Simulation summary

ReZr18Sc17 in C2 | DFT (PBEsol) | volume of the unit cell (72 atoms) 1614 Å³
double perovskite OsCuSr2O6 | r²SCAN+U | volume of the unit cell (20 atoms) 246.0 Å³